Simulation summary

1. 3C-SiC(110) contacted by LaS: r2SCAN meta-GGA interface energy 2.47 J/m²